r2SCAN gives La8O5N3 (R-3m) an E above hull of 1 meV/atom, an atomisation energy per atom of 6.30 eV per atom, a density of states at the Fermi energy of 0.29 per eV per atom, an unenhanced Sommerfeld coefficient γ of 10.7 mJ/(mol K²) and a ρ of 7.28 g/cc.
r2SCAN gives Ca₃Au₂As (P-3m1) an E above hull of 68 meV/atom, an atomisation energy per atom of 3.65 eV per atom, a density of states at the Fermi energy of 0.40 per eV per atom, an unenhanced Sommerfeld coefficient γ of 5.64 mJ/(mol K²), a ρ of 6.90 g/cc and an E_form (SOC) of -0.982 eV per atom.
r2SCAN gives HfNbZn₆ (P4/mmm) an E above hull of 15 meV/atom, an atomisation energy per atom of 2.91 eV per atom, a density of states at the Fermi energy of 0.45 per eV per atom, an unenhanced Sommerfeld coefficient γ of 8.40 mJ/(mol K²), a ρ of 8.94 g/cc and an E_form (SOC) of -0.207 eV per atom.
r2SCAN predicts that Y₄Rh₂Au (R-3m) has an E above hull of 64 meV/atom, an atomisation energy per atom of 5.15 eV per atom, a density of states at the Fermi energy of 0.57 per eV per atom, an unenhanced Sommerfeld coefficient γ of 9.38 mJ/(mol K²), a ρ of 7.69 g/cc and an E_form (SOC) of -0.765 eV per atom.
r2SCAN gives Li₈Nd₇Ge₁₀ (Cmmm) an E above hull of 0.0 meV/atom, a density of states at the Fermi energy of 0.15 per eV per atom, an unenhanced Sommerfeld coefficient γ of 9.0 mJ/(mol K²) and a ρ of 5.82 g/cc.
r²SCAN+rVV10 predicts that UOCl (R-3m) has an E above hull of 58 meV/atom, an atomisation energy per atom of 6.30 eV per atom, a density of states at the Fermi energy of 0.05 per eV per atom, an unenhanced Sommerfeld coefficient γ of 0.33 mJ/(mol K²), a ρ of 7.69 g/cc and an E_form (SOC) of -2.940 eV per atom. When UOCl (P4/nmm) is measured, the formation enthalpy is -833.9 kJ/mol (298.15 K, solution calorimetry). When UOCl (tetragonal, P4/nmm) is measured, the density is 8.78 g/cm³.
r2SCAN predicts that AgIrO₄ (P-1) has an E above hull of 58 meV/atom, an atomisation energy per atom of 4.05 eV per atom, a density of states at the Fermi energy of 0.29 per eV per atom, an unenhanced Sommerfeld coefficient γ of 4.08 mJ/(mol K²), a ρ of 8.23 g/cc and an E_form (SOC) of -0.512 eV per atom.
r2SCAN predicts that WFePd₁₄ (P4/mmm) has an E above hull of 31 meV/atom, an atomisation energy per atom of 4.46 eV per atom, a density of states at the Fermi energy of 0.89 per eV per atom, an unenhanced Sommerfeld coefficient γ of 33.6 mJ/(mol K²), a ρ of 12.14 g/cc and an E_form (SOC) of -0.080 eV per atom.
r2SCAN predicts that Fe₃Co (R-3m) has an E above hull of 29 meV/atom, an atomisation energy per atom of 4.78 eV per atom, a density of states at the Fermi energy of 0.32 per eV per atom, an unenhanced Sommerfeld coefficient γ of 3.00 mJ/(mol K²) and a ρ of 8.19 g/cc.
r²SCAN+rVV10 predicts that LiZr₂Te₄ (C2/m) has an E above hull of 0.0 meV/atom, an atomisation energy per atom of 4.49 eV per atom, a density of states at the Fermi energy of 0.38 per eV per atom, an unenhanced Sommerfeld coefficient γ of 6.30 mJ/(mol K²), a ρ of 6.01 g/cc and an E_form (SOC) of -1.107 eV per atom.
r2SCAN gives TiV₅Ir₂ (P-4m2) an E above hull of 20 meV/atom, an atomisation energy per atom of 5.86 eV per atom, a density of states at the Fermi energy of 0.57 per eV per atom, an unenhanced Sommerfeld coefficient γ of 10.72 mJ/(mol K²), a ρ of 10.36 g/cc and an E_form (SOC) of -0.577 eV per atom.
r²SCAN+rVV10 predicts that Y₃BiSe (Pnma) has an E above hull of 28 meV/atom, an atomisation energy per atom of 4.92 eV per atom, a density of states at the Fermi energy of 0.48 per eV per atom, an unenhanced Sommerfeld coefficient γ of 5.70 mJ/(mol K²), a ρ of 6.73 g/cc and an E_form (SOC) of -1.248 eV per atom.
r2SCAN predicts that ScFe₂Pt₉ (P4/mmm) has an E above hull of 3 meV/atom, an atomisation energy per atom of 5.94 eV per atom, a density of states at the Fermi energy of 0.66 per eV per atom, an unenhanced Sommerfeld coefficient γ of 18.6 mJ/(mol K²), a ρ of 17.6 g/cc and an E_form (SOC) of -0.545 eV per atom.
r2SCAN predicts that Co₂NiPt₆ (Fmmm) has an E above hull of 0.0 meV/atom, an atomisation energy per atom of 5.50 eV per atom, a density of states at the Fermi energy of 0.68 per eV per atom, an unenhanced Sommerfeld coefficient γ of 14.31 mJ/(mol K²), a ρ of 17.81 g/cc and an E_form (SOC) of -0.126 eV per atom.
r²SCAN+rVV10 gives Ti₃TeSe₆ (P-3m1) an E above hull of 88 meV/atom, an atomisation energy per atom of 4.43 eV per atom, a density of states at the Fermi energy of 0.30 per eV per atom, an unenhanced Sommerfeld coefficient γ of 7.2 mJ/(mol K²), a ρ of 5.24 g/cc and an E_form (SOC) of -1.091 eV per atom.
r2SCAN predicts that CoCu₂Al₇ (P4/mnc) has an E above hull of 10 meV/atom, an atomisation energy per atom of 4.03 eV per atom, a density of states at the Fermi energy of 0.26 per eV per atom, an unenhanced Sommerfeld coefficient γ of 6.0 mJ/(mol K²) and a ρ of 4.36 g/cc.